Calculated properties

[PBEsol+DMFT] CuIrI6 in C2/m: electronic heat capacity coefficient γ = 17.856 mJ/(mol K²)
[r²SCAN] CaPdCuAl in R3m: energy above hull = 53 meV/atom, cohesive energy = 3.95 eV/atom, states at Fermi level = 0.48 per eV per atom, unenhanced Sommerfeld coefficient = 4.56 mJ/(mol K²), density = 4.93 g/cm³
[r²SCAN] LiMg2Ag in Fm-3m: energy above hull = 0.0 meV/atom, cohesive energy = 2.16 eV/atom, states at Fermi level = 0.32 per eV per atom, unenhanced Sommerfeld coefficient = 3.04 mJ/(mol K²), density = 3.70 g/cm³
[r²SCAN] YPtZnGe2 in I-4m2: energy above hull = 49 meV/atom, cohesive energy = 4.53 eV/atom, states at Fermi level = 0.20 per eV per atom, unenhanced Sommerfeld coefficient = 2.35 mJ/(mol K²), density = 9.14 g/cm³, formation energy with spin-orbit coupling = -0.707 eV/atom
[PBEsol+DMFT] Ba2CoZnN in P4/mmm: electronic heat capacity coefficient γ = 9.550 mJ/(mol K²)
[r²SCAN] CuZn intermetallic: volume change on forming from the elements = -3.83 %, heat of formation = -20.86 kJ/mol, energy above competing phases = -1.36 kJ/mol, Young's modulus = 101.100 GPa, bulk modulus = 134.5 GPa, shear modulus = 36.8 GPa
[PBEsol+DMFT] TaNiP in P-6m2: electronic heat capacity coefficient γ = 1.008 mJ/(mol K²)
[r²SCAN] MgFeP in P4/nmm: energy above hull = 47 meV/atom, cohesive energy = 3.78 eV/atom, states at Fermi level = 0.03 per eV per atom, unenhanced Sommerfeld coefficient = 0.24 mJ/(mol K²), density = 4.16 g/cm³